AlAsO4 [Cmcm] was studied in r2SCAN, where its aluminum electric field gradient (V$_{zz}$) equals -3.30 ×10²¹ V/m², its Al-site field-gradient asymmetry parameter equals 0.18, its size of the Al NMR quadrupolar coupling C$_{Q}$ equals 11.7 MHz, its maximum aluminum nuclear quadrupole resonance (NQR) frequency equals 3.49 MHz, its arsenic electric field gradient (V$_{zz}$) equals 4.86 ×10²¹ V/m² and its As-site field-gradient asymmetry parameter equals 0.93.

Within r2SCAN, BIr$_{2}$ [P6$_{3}$/mmc] is found to have a mean atoms-in-molecules (AIM) basin volume for Ir of 14.9 Å3 and a mean atoms-in-molecules (AIM) basin volume for B of 5.6 Å3.

largely disordered La$_{3}$Ni/amorphous Al$_{2}$O$_{3}$, with 4.5 interfacial O atoms per nm² was studied in r2SCAN (remark: a learned potential made the glass; this method failed its lab check), where its EWF equals 3.086 eV.

BaF$_{5}$Ga [P2$_{1}$] was studied in r2SCAN, where its F 2p orbital occupancy per atom equals 5.7 and its occupied F 2p band center relative to the valence band maximum equals -1.44 eV.

Within r²SCAN+rVV10, Bi$_{4}$S$_{7}$Sr [Cm] is found to have a Bi 6s orbital occupancy per atom of 2.0, an occupied Bi 6s band center relative to the valence band maximum of -10.04 eV, a Bi 6p orbital occupancy per atom of 2.2, a S 3p orbital occupancy per atom of 4.8 and an occupied S 3p band center relative to the valence band maximum of -2.18 eV.

ClCsF$_{8}$H$_{2}$ [P$\bar{1}$] was studied in r²SCAN shifted to the HSE06 gap, where its RI (long-wavelength limit) equals 1.63, its electronic part of the relative permittivity (ε$_{el}$) equals 2.64, its index of refraction n for 589 nm light equals 1.68, its optical birefringence (λ → ∞) equals 0.048, its Δn(589 nm) equals 0.071 and its V$_{d}$ equals 16.

Within r2SCAN, CuAu-ordered copper aluminum disulfide is found to have an electron–LO-phonon coupling constant α$_{e}$ of 0.371, a polaronic binding energy of a conduction electron of 19 meV, a polaronic electron mass of 0.28 mₑ, a Fröhlich coupling constant α for holes of 0.739, a binding energy of the hole polaron of 38 meV and a h⁺ polaron eff. mass of 1.2 mₑ.

Ba$_{6}$Ca$_{7}$ [R$\bar{3}$m] was studied in r2SCAN, where its elastic constant C$_{11}$ equals 26.3 GPa, its elastic constant C$_{12}$ equals 8.0 GPa, its elastic constant C$_{13}$ equals 4.6 GPa, its elastic constant C$_{33}$ equals 26.5 GPa, its elastic constant C$_{44}$ equals 5.5 GPa and its elastic constant C$_{14}$ equals 0.3 GPa.

Within r2SCAN, Co$_{2}$C (dicobalt carbide) [Pnnm] is found to have a density of states N(E) averaged over approximately E$_{F}$ ± 0.4 eV of 1.000 states/eV per atom.

Cl$_{3}$IIn$_{2}$NaTl [Pm] was studied in PBEsol, where its directionally averaged hole effective mass (harmonic mean) equals 1.946 mₑ, its VRH shear modulus G equals 7.51 GPa, its Young's modulus (Voigt–Reuss–Hill average) equals 19.80 GPa, its VRH Poisson's ratio equals 0.319 and its longitudinal wave velocity of the polycrystalline aggregate equals 2.410 km/s.

AgTe$_{5}$ [Cmcm] was studied in r²SCAN+rVV10, where its atomic volume equals 29 A^3/atom.

Pb(IO$_{3}$)$_{2}$ (lead iodate) [Pbcn] was studied in r²SCAN+rVV10, where its Pb root mean square displacement (1D RMSD) at 0 K equals 0.038 angstrom, its I root mean square displacement (1D RMSD) at 0 K equals 0.035 angstrom and its O root mean square displacement (1D RMSD) at 0 K equals 0.065 angstrom.